Computed values

Calculations on Heusler Ni₂ZrSn with MS2 yield a volume of the conventional unit cell of 246.1 Å³, a number of atoms in the cell of 16 and a volume per atom of 15.38 Å³.
Calculations on As2 Cs1 Cu1 K2 Rb1 (R3m) with DFT (r2SCAN) yield a volume of the conventional unit cell (hexagonal axes, Z = 3) of 823.2 Å³.
With HSE06+D3(BJ), we obtain for NbSn3SSe7 (P3m1) a volume of the conventional unit cell (12 atoms) of 277.0 Å³ and a volume per atom of 23.09 Å³.
Calculations on Ag2 Ca1 Ge1 Si1 (I4mm) with DFT (PBEsol) yield a volume of the conventional unit cell (10 atoms) of 191.5 Å³.
With DFT (r2SCAN), we obtain for Mn2 Mo1 P12 (C2/c) a volume of the conventional unit cell of 869.4 Å³ and a number of atoms in the cell of 60.
Calculations on Co1 Sc2 (I4/mcm) with r2SCAN0 yield a volume of the conventional unit cell (12 atoms) of 245.8 Å³ and a volume per atom of 20.48 Å³.
With PET-OMAD-S (machine-learned potential), we obtain for Cd1 O6 Pb1 S2 (Pm) a volume of the conventional unit cell (10 atoms) of 134.5 Å³ and a volume per atom of 13.45 Å³.
With r2SCAN+U, we obtain for O4 Ti1 V1 (C222₁) a volume of the conventional unit cell of 269.8 Å³ and a number of formula units Z of 4.
With DFT (r2SCAN), we obtain for C1 S1 V2 (P6₃/mmc) a volume of the conventional unit cell (8 atoms) of 90.32 Å³ and a volume per atom of 11.29 Å³.
With SevenNet-0 (machine-learned potential), we obtain for B20 NiSi (P213) a volume of the conventional unit cell of 91.86 Å³, a number of atoms in the cell of 8 and a volume per atom of 11.48 Å³.
Calculations on F2 O3 Te2 (P1̄) with r2SCAN+rVV10 yield a volume of the conventional unit cell of 198.4 Å³ and a number of atoms in the cell of 14.
Calculations on Ca1 Pd5 Si1 (P4/mmm) with DFT (r2SCAN) yield a volume of the conventional unit cell (7 atoms) of 114.0 Å³ and a volume per atom of 16.29 Å³.
Calculations on Be3 Ru2 (P4/mbm) with DFT (r2SCAN) yield a volume of the conventional unit cell (Z = 2) of 99.30 Å³.
With hybrid DFT (HSE06), we obtain for Co1 La2 Ni1 Rh2 (C2/m) a volume of the conventional unit cell (12 atoms) of 205.5 Å³.
Calculations on Cd3PbS2Se2 (Pm) with DFT (PBE) yield a volume of the conventional unit cell (8 atoms) of 242.6 Å³.
With PET-OMat-S+D3(BJ) (machine-learned potential), we obtain for LiMg6CrO8 (P4/mmm) a volume of the conventional unit cell (16 atoms) of 147.6 Å³ and a volume per atom of 9.227 Å³.
With HSEsol, we obtain for Ba1 O32 Pb1 Ta15 (R3) a volume of the conventional unit cell (hexagonal axes) of 1834 Å³ and a number of formula units Z of 3.
Calculations on La1 O6 Sb1 Ti1 (P312) with DFT (PBE) yield a volume of the conventional unit cell (9 atoms) of 125.5 Å³ and a volume per atom of 13.94 Å³.
Calculations on Cl6 Ti1 Zn1 (R3̄) with DFT-LDA yield a volume of the conventional unit cell (hexagonal axes) of 481.3 Å³ and a number of formula units Z of 3.
Calculations on B2 H8 Mg1 (P4₂nm) with DFT (r2SCAN) yield a volume of the conventional unit cell (22 atoms) of 188.1 Å³.
Calculations on Hg3 Mg1 Se1 Te3 (Pmm2) with r2SCAN+SOC yield a volume of the conventional unit cell of 266.1 Å³, a number of formula units Z of 1 and a volume per atom of 33.27 Å³.
Calculations on Ru1 Ta2 Ti1 (I4/mmm) with PET-MAD-S 1.6 (machine-learned potential) yield a volume of the conventional unit cell (Z = 4) of 263.3 Å³ and a volume per atom of 16.46 Å³.
Calculations on Hg1 Mg3 Te4 (P4̄3m) with hybrid DFT (HSE06) yield a volume of the conventional unit cell of 272.6 Å³, a number of atoms in the cell of 8 and a volume per atom of 34.08 Å³.
Calculations on Au2 Hf1 S4 Zn1 (I4̄2m) with PET-MAD-S 1.6 (machine-learned potential) yield a volume of the conventional unit cell of 355.0 Å³ and a number of formula units Z of 2.